r²SCAN + SOC predicts that NiRh$_2$Pt in P4mm has an anisotropy constant K of 3.17 MJ/m³.
r²SCAN + SOC predicts that MnIrGe in Pnma has an anisotropy constant K of 1.41 MJ/m³, a magnetocrystalline anisotropy energy of 0.40 meV per magnetic atom, an anisotropy field B$_a$ of 3.5 T, a magnetic hardness parameter of 1.30, a theoretical maximum energy product of 209 kJ/m³ and a μ₀M_spin of 1.03 T.
r²SCAN + SOC gives TaFePd6 in P4/mmm an anisotropy constant K of -0.51 MJ/m³ and a magnetocrystalline anisotropy energy of -0.37 meV per magnetic atom.
r²SCAN + SOC gives CrSn(SO$_4$)$_2$ in C2/m an anisotropy constant K of 0.45 MJ/m³ and a magnetocrystalline anisotropy energy of 0.46 meV per magnetic atom.
r²SCAN + SOC predicts that BaCo3O6 in C2/m has an anisotropy constant K of 0.31 MJ/m³ and a magnetocrystalline anisotropy energy of 0.25 meV per magnetic atom.
r²SCAN + SOC gives V$_3$Cr$_3$Ga$_2$ in R32 an anisotropy constant K of 0.25 MJ/m³, a magnetocrystalline anisotropy energy of 0.029 meV per magnetic atom and a μ₀M_spin of 0.16 T.
r²SCAN + SOC gives BaMnO2Br in Cmcm an anisotropy constant K of 0.84 MJ/m³ and a magnetocrystalline anisotropy energy of 0.58 meV per magnetic atom.
r²SCAN + SOC gives Hf$_2$FeAu in P4/mmm an anisotropy constant K of 0.46 MJ/m³ and a magnetocrystalline anisotropy energy of 0.21 meV per magnetic atom.
r²SCAN + SOC gives CrNiPt6 in P4/mmm an anisotropy constant K of 1.14 MJ/m³ and a magnetocrystalline anisotropy energy of 0.42 meV per magnetic atom.
r²SCAN + SOC predicts that Rb2CaMnCl6 in Fm-3m has an anisotropy constant K of -0.015 MJ/m³ and a magnetocrystalline anisotropy energy of -0.026 meV per magnetic atom.
r²SCAN + SOC gives MnAg$_4$Au$_4$ in I4/mmm an anisotropy constant K of 0.31 MJ/m³ and a magnetocrystalline anisotropy energy of 0.30 meV per magnetic atom.
r²SCAN + SOC predicts that Mn$_5$Se$_8$ in P-3m1 has an anisotropy constant K of 0.11 MJ/m³, a magnetocrystalline anisotropy energy of 0.039 meV per magnetic atom, an anisotropy field B$_a$ of 0.36 T, a magnetic hardness parameter of 0.48, a theoretical maximum energy product of 122 kJ/m³ and a μ₀M_spin of 0.79 T.